Calculations on Al6AsP5 in Cm, #8 with r2SCAN yield a conventional cell volume (Z = 2) of 500.6 Å³. Calculations on Cu7Nb in Fm-3m, #225 with r2SCAN yield a conventional cell volume of 404.3 Å³, a number of atoms in the cell of 32 and a volume per atom of 12.63 Å³. With PBEsol, we obtain for Al6Cu3Pt in P3m1, #156 a conventional cell volume (10 atoms) of 149.6 Å³ and a volume per atom of 14.96 Å³. Calculations on lead iron tantalate (Pb2FeTaO6) in P4/mmm, #123 with PET-OMat-S (machine-learned potential) (remark: not the ground state) yield a conventional cell volume of 132.1 Å³ and a number of atoms in the cell of 10. Calculations on Sc5Pb3 in P63/mcm with r2SCAN yield a conventional cell volume of 388.2 Å³ and a number of atoms in the cell of 16. Calculations on chromium(II) orthosilicate (Cr2SiO4) in P42/mcm, #132 with r²SCAN+U yield a conventional cell volume of 166.3 Å³ and a number of formula units Z of 2. Calculations on MoSn2 in P6222, #180 with r2SCAN yield a conventional cell volume of 374.8 Å³ and a number of atoms in the cell of 18. Calculations on SrMgIn8 in P4/m with PBEsol yield a conventional cell volume of 258.6 Å³ and a number of atoms in the cell of 10. With r²SCAN+SOC, we obtain for AlPt2Ti in Fm-3m, #225 a conventional cell volume of 242.8 Å³, a number of formula units Z of 4 and a volume per atom of 15.17 Å³. With PBEsol, we obtain for Co2Si3V in P-4m2, #115 a conventional cell volume of 76.75 Å³, a number of formula units Z of 1 and a volume per atom of 12.79 Å³. With PET-OMAD-S (machine-learned potential), we obtain for C3Ga4 in R-3m, #166 a conventional cell volume (hexagonal axes) of 259.3 Å³ and a number of formula units Z of 3. Calculations on cubic tin(II) telluride with PBE yield a conventional cell volume of 263.2 Å³, a number of atoms in the cell of 8 and a volume per atom of 32.90 Å³.